{"formula": "SnZnSSe", "sg": "R3m", "case": "sheet, 1 layer", "xc": "rSCAN", "remark": "doubtful", "electron effective mass [electron masses]": 0.59}
{"formula": "Fr4AgAu3S4", "sg": "C2/m", "xc": "DFT (PBEsol)", "electron effective mass [electron masses]": 0.38}
{"formula": "3R-Lu₂CCl₂", "case": "3 GPa", "xc": "r2SCAN+D3(BJ)", "remark": "doubtful", "electron effective mass [electron masses]": 0.49}
{"formula": "Li₅PSe", "sg": "P4/mmm, no. 123", "xc": "MS2", "electron effective mass [electron masses]": 0.46}